formula	space group	system	functional	theoretical gravimetric RbF release capacity [%]
Rb3HfF7	P4/mbm	species: RbF, start: crystal	r²SCAN	55.2